Computed values

BaTiMnBi2O (Pmmm) by PBEsol (remark: doubtful: it relaxed to a cell whose proportions differ from the given one's by over 8%) => conventional cell volume (Z = 1) 137.1 Å³
LaPd4Zn (No. 65) by SCAN+rVV10 => unit cell volume (Z = 2) 212.8 Å³
ScRh2In (No. 225) by r2SCAN+SOC => volume of the unit cell (Z = 4) 261.2 Å³, volume per atom 16.32 Å³
CoNiGa8 (No. 123) by r2SCAN => cell volume (10 atoms) 168.4 Å³